Simulation summary

r2SCAN run on Cu5Al2Si (space group Pbam) finished: energy above the convex hull = 77 meV per atom, atomisation energy per atom = 4.03 eV per atom, electronic DOS g(EF) = 0.28 per eV per atom, band-structure Sommerfeld coefficient γ_band = 5.28 mJ/(mol K²), volumetric mass density = 6.74 g/cm³
r2SCAN+rVV10 run on a-Ge27Sb25S24Se24 (remark: a learned potential made the glass) finished: lattice vibrational entropy at 300 K = 4.68 k_B per atom, zero-point energy per atom = 29.1 meV per atom
r2SCAN run on BaZnTe2O7 (space group Ama2) finished: phonon entropy Sph(50 K) = 21 J/(mol K), phonon entropy Sph(100 K) = 70 J/(mol K), phonon entropy Sph(200 K) = 164 J/(mol K), phonon entropy Sph(298 K) = 242 J/(mol K), phonon entropy Sph(600 K) = 408 J/(mol K), phonon entropy Sph(1000 K) = 541 J/(mol K)
r2SCAN run on Ag4SnF10 (space group I4/m) finished: energy above the convex hull = 69 meV per atom, atomisation energy per atom = 3.27 eV per atom, electronic DOS g(EF) = 0.39 per eV per atom, band-structure Sommerfeld coefficient γ_band = 13.7 mJ/(mol K²), volumetric mass density = 6.18 g/cm³, formation energy per atom including spin-orbit coupling = -1.703 eV per atom
r2SCAN run on Chevrel-phase SmMo6Se8 finished: energy above the convex hull = 1 meV per atom, electronic DOS g(EF) = 0.53 per eV per atom, band-structure Sommerfeld coefficient γ_band = 18.8 mJ/(mol K²), volumetric mass density = 7.22 g/cm³
r2SCAN run on CaPd3 (space group R-3m) finished: energy above the convex hull = 0.0 meV per atom, atomisation energy per atom = 4.17 eV per atom, electronic DOS g(EF) = 0.74 per eV per atom, band-structure Sommerfeld coefficient γ_band = 7.00 mJ/(mol K²), volumetric mass density = 8.16 g/cm³
PET-MAD, harmonic, on a structure that the potential relaxed and DFT didn't run on PtAlNbO6 (space group Pbcn) finished: edge ratio ν_high/ν_low of the lowest-lying vibrational band gap predicted by an ML potential (1 for a gapless spectrum) = 1, MLIP zero-point energy E_ZPE = 78.3 meV per atom, vibrational entropy at 298 K from a machine-learning potential = 134.1 J/(mol K)
r2SCAN run on YNi4Pt8 (space group I4/mmm) finished: energy above the convex hull = 53 meV per atom, atomisation energy per atom = 5.61 eV per atom, electronic DOS g(EF) = 0.91 per eV per atom, band-structure Sommerfeld coefficient γ_band = 27.8 mJ/(mol K²), volumetric mass density = 16.15 g/cm³, formation energy per atom including spin-orbit coupling = -0.347 eV per atom
r2SCAN run on Ti4CSe5 (space group C2/m) finished: energy above the convex hull = 74 meV per atom, atomisation energy per atom = 5.10 eV per atom, electronic DOS g(EF) = 0.47 per eV per atom, band-structure Sommerfeld coefficient γ_band = 11.2 mJ/(mol K²), volumetric mass density = 5.38 g/cm³
r2SCAN+U run on Ba4Co6F19 (space group C2) finished: CV at 50 K = 139 J/(mol K), CV at 100 K = 351 J/(mol K), CV at 200 K = 568 J/(mol K), CV at 298 K = 644 J/(mol K), CV at 600 K = 702 J/(mol K), CV at 1000 K = 716 J/(mol K)
PBEsol+DMFT run on Ti2Cr2N3 (space group Fmmm) finished: Sommerfeld coefficient γ = 26.628 mJ/(mol K²)
r2SCAN run on alpha-quartz-type aluminium orthophosphate (AlPO4) finished: CV at 50 K = 14.4 J/(mol K), CV at 100 K = 34.8 J/(mol K), CV at 200 K = 67.2 J/(mol K), CV at 298 K = 90.0 J/(mol K), CV at 600 K = 124.8 J/(mol K), CV at 1000 K = 139.2 J/(mol K) [expt.: heat capacity = 93.2 J/(mol K) (berlinite, single crystal, 298 K)]
r2SCAN run on Hf2Nb2Zn (space group I4/mmm) finished: energy above the convex hull = 10 meV per atom, atomisation energy per atom = 5.52 eV per atom, electronic DOS g(EF) = 1.04 per eV per atom, band-structure Sommerfeld coefficient γ_band = 12.30 mJ/(mol K²), volumetric mass density = 10.75 g/cm³, formation energy per atom including spin-orbit coupling = -0.113 eV per atom
r2SCAN run on YAu6Sn (space group C2/m) finished: energy above the convex hull = 51 meV per atom, atomisation energy per atom = 3.86 eV per atom, electronic DOS g(EF) = 0.24 per eV per atom, band-structure Sommerfeld coefficient γ_band = 4.48 mJ/(mol K²), volumetric mass density = 14.91 g/cm³, formation energy per atom including spin-orbit coupling = -0.369 eV per atom
PBEsol+DMFT run on TiZr3S4Se4 (space group P3m1), lattice fixed to that of TiW3S4Se4 finished: Sommerfeld coefficient γ = 9.66 mJ/(mol K²)
r2SCAN run on LaAu2Al (space group R-3m) finished: energy above the convex hull = 78 meV per atom, atomisation energy per atom = 4.36 eV per atom, electronic DOS g(EF) = 0.70 per eV per atom, band-structure Sommerfeld coefficient γ_band = 6.64 mJ/(mol K²), volumetric mass density = 10.23 g/cm³, formation energy per atom including spin-orbit coupling = -0.805 eV per atom
r2SCAN, quasi-harmonic to first order, at constant pressure, with the electrons' part, if any run on Cu4AgSn (space group F-43m) finished: r2SCAN-calculated heat capacity Cp at 300 K = 151.8 J/(mol K)
r2SCAN run on BaLaRu2Ge2 (space group P4mm) finished: energy above the convex hull = 40 meV per atom, atomisation energy per atom = 5.00 eV per atom, electronic DOS g(EF) = 0.61 per eV per atom, band-structure Sommerfeld coefficient γ_band = 8.64 mJ/(mol K²), volumetric mass density = 6.95 g/cm³
r2SCAN run on Mg3Ir2In2 (space group R-3m) finished: energy above the convex hull = 19 meV per atom, atomisation energy per atom = 3.83 eV per atom, electronic DOS g(EF) = 0.42 per eV per atom, band-structure Sommerfeld coefficient γ_band = 6.86 mJ/(mol K²), volumetric mass density = 8.71 g/cm³, formation energy per atom including spin-orbit coupling = -0.359 eV per atom
r2SCAN run on SrIn6Sn2 (space group P4/mmm) finished: energy above the convex hull = 76 meV per atom, atomisation energy per atom = 2.68 eV per atom, electronic DOS g(EF) = 0.41 per eV per atom, band-structure Sommerfeld coefficient γ_band = 8.82 mJ/(mol K²), volumetric mass density = 6.50 g/cm³, formation energy per atom including spin-orbit coupling = -0.156 eV per atom
r2SCAN run on Pd3Bi with Au on 5 of 24 Pd sites finished: relative formation volume ΔVf/V_elements = -13.7 %, enthalpy of formation = -0.217 eV/atom, energy relative to competing phases = 0.0094 eV/atom
r2SCAN+rVV10 run on a-Sn0.68Zn0.32O1.68 (remark: a learned potential made the glass) finished: lattice vibrational entropy at 300 K = 2.48 k_B per atom, zero-point energy per atom = 66.0 meV per atom
r2SCAN run on TbBi2O4Cl (space group P4/mmm) finished: CV at 50 K = 48.0 J/(mol K), CV at 100 K = 93.6 J/(mol K), CV at 200 K = 146.4 J/(mol K), CV at 298 K = 170.4 J/(mol K), CV at 600 K = 191.2 J/(mol K), CV at 1000 K = 196.0 J/(mol K)
r2SCAN run on MgPdZn (space group Imma) finished: energy above the convex hull = 11 meV per atom, atomisation energy per atom = 2.96 eV per atom, electronic DOS g(EF) = 0.32 per eV per atom, band-structure Sommerfeld coefficient γ_band = 2.25 mJ/(mol K²), volumetric mass density = 6.74 g/cm³
PET-OMAD-S (machine-learned potential) run on ScPdAs (space group F-43m) finished: lowest Γ-point phonon frequency excluding acoustic modes (imaginary reported as negative) = 175.4 cm^-1, average linear thermal expansion coefficient at 300 K = 11.02 ×10⁻⁶ K⁻¹, Grüneisen parameter at 300 K = 1.838, isobaric heat capacity at 300 K = 71.61 J/(mol K), entropy at 298.15 K = 98.01 J/(mol K)
r2SCAN run on Hf2ZrNi4As4 (space group Pm) finished: CV at 50 K = 69 J/(mol K), CV at 100 K = 169 J/(mol K), CV at 200 K = 239 J/(mol K), CV at 298 K = 257 J/(mol K), CV at 600 K = 270 J/(mol K), CV at 1000 K = 273 J/(mol K)
r2SCAN run on Hf3B2Bi (space group P63/mmc) finished: energy above the convex hull = 73 meV per atom, atomisation energy per atom = 6.20 eV per atom, electronic DOS g(EF) = 0.26 per eV per atom, band-structure Sommerfeld coefficient γ_band = 3.72 mJ/(mol K²), volumetric mass density = 12.07 g/cm³, formation energy per atom including spin-orbit coupling = -0.565 eV per atom
r2SCAN run on ZrPd9Ag2 (space group P4/mmm) finished: energy above the convex hull = 29 meV per atom, atomisation energy per atom = 4.35 eV per atom, electronic DOS g(EF) = 0.75 per eV per atom, band-structure Sommerfeld coefficient γ_band = 21.1 mJ/(mol K²), volumetric mass density = 11.17 g/cm³
PBEsol+DMFT run on RuRhPtAl3 (space group Amm2), (010) face, film 4.2 angstroms in thickness finished: Sommerfeld coefficient γ = 8.880 mJ/(mol K²)
r2SCAN+rVV10 run on amorphous Al85Si15 oxynitride with 50% N (remark: a learned potential made the glass) finished: lattice vibrational entropy at 300 K = 1.47 k_B per atom, zero-point energy per atom = 95.6 meV per atom
PET-MAD, harmonic, on a structure that the potential relaxed and DFT didn't run on Y3NiHfN5 (space group P21/c) finished: edge ratio ν_high/ν_low of the lowest-lying vibrational band gap predicted by an ML potential (1 for a gapless spectrum) = 1.04, MLIP zero-point energy E_ZPE = 61.9 meV per atom, vibrational entropy at 298 K from a machine-learning potential = 200 J/(mol K)
PBEsol+DMFT run on Ba2TiRuO6 (space group P4/mmm), P4/mmm ordering, 67% unlike pairs finished: Sommerfeld coefficient γ = 35.16 mJ/(mol K²)